Simulation summary

Ge2Sn7C (space group R3m) by PBEsol => volume of the unit cell (hexagonal axes, 30 atoms) 852.4 Å³, volume per atom 28.41 Å³
VCd2Ge (space group P4/mmm) by SevenNet-l3i5 (machine-learned potential) => unit cell volume 73.90 Å³, number of atoms in the cell 4
Mo5Ru (space group P4/mmm) by PBEsol => unit cell volume (6 atoms) 90.49 Å³
InGaAlAs3 (space group Imm2) by PBE => conventional cell volume 306.1 Å³, number of atoms in the cell 12
Zr3Ti6SbO20 (space group P1) by r²SCAN => unit cell volume (Z = 2) 651.0 Å³
ScAlBN3 (space group Cmcm) by rev-vdW-DF2 => unit cell volume 237.4 Å³, number of formula units Z 4
Ga4P2AsSb (space group Pmm2) by PBEsol => unit cell volume (8 atoms) 181.5 Å³
Sc2AsSe (space group R-3m) by LAK => unit-cell volume (hexagonal axes) 254.6 Å³, number of formula units Z 3
L10 NiFe by MEAM (force field) => conventional cell volume 23.02 Å³, number of formula units Z 1
SrPt2Ga2 (space group P4/nmm) by r²SCAN => cell volume (10 atoms) 197.6 Å³
Ag2ScAlO4 (space group P-3m1) by r²SCAN => unit cell volume 99.03 Å³, number of atoms in the cell 8, volume per atom 12.38 Å³
4H-SiC (space group P63mc) by PET-MAD-S 1.6+D3(BJ) (machine-learned potential) => conventional cell volume (8 atoms) 81.97 Å³
InZr4TiN4 (space group Cm) by r²SCAN => unit cell volume (20 atoms) 285.1 Å³, volume per atom 14.25 Å³
Hf2V2N3 (space group Imm2) by PBEsol => volume of the unit cell 158.1 Å³, number of formula units Z 2
disodium diselenide (space group Cmce) by LDA => cell volume V 348.9 Å³, number of atoms in the cell 16, volume per atom 21.81 Å³
LaRuAl (space group C2/m) by PBEsol => cell volume 255.7 Å³, number of atoms in the cell 12
Fe6GaGe (space group P4/mmm) by MACE-MPA-0 (machine-learned potential) => volume of the conventional unit cell 97.88 Å³, number of formula units Z 1, volume per atom 12.24 Å³
AgHg4SbTe3 (space group P-43m) by r2SCAN+rVV10 => unit cell volume (Z = 1) 285.3 Å³
Hf3Zr3CoGa2 (space group P-62m) by r²SCAN => unit cell volume (9 atoms) 175.6 Å³
Mn3SO6 (space group R3) by PBE+U => cell volume V (hexagonal axes, Z = 3) 313.8 Å³
PtIrGeSi (space group Pmn2_1) by PBEsol => conventional cell volume 120.7 Å³, number of formula units Z 2
GeSiCSn (space group Cm) by PBEsol => volume of the conventional unit cell (16 atoms) 287.0 Å³
Nb6Mo5W (space group Imm2) by r²SCAN => unit cell volume (24 atoms) 399.6 Å³, volume per atom 16.65 Å³
Ca2CdN (space group Cmcm) by r²SCAN => cell volume 350.4 Å³, number of atoms in the cell 16